| compound | space group | method | result |
|---|---|---|---|
| C7H7LiO4 | P2_1/c | r2SCAN+rVV10 | layer electron affinity 1.98 eV; layer thickness between outermost nuclei 11.90 Å; layer spacing in the crystal 12.11 Å; shortest contact between layers 2.22 Å |
| WS2 | P-6m2 | r2SCAN+rVV10 | layer electron affinity 3.97 eV; layer thickness between outermost nuclei 3.13 Å; layer strain when freed 0.0 %; layer spacing in the crystal 6.83 Å; shortest contact between layers 3.71 Å |
| FeCl3 | P312 | r2SCAN+U+rVV10 | layer electron affinity 5.87 eV; layer net moment 5 μB per formula unit; layer thickness between outermost nuclei 2.74 Å; layer strain when freed 0.3 %; layer spacing in the crystal 5.80 Å; shortest contact between layers 3.58 Å |
| LiMnI3 | C2/m | r2SCAN+U+rVV10 | layer electron affinity 2.96 eV; layer thickness between outermost nuclei 9.90 Å; layer strain when freed 0.0 %; layer spacing in the crystal 11.68 Å; shortest contact between layers 4.23 Å |
| C6H6NO6PZn | P21/m | r2SCAN+rVV10 | layer electron affinity 3.10 eV; layer thickness between outermost nuclei 7.94 Å; layer spacing in the crystal 7.10 Å; shortest contact between layers 1.96 Å |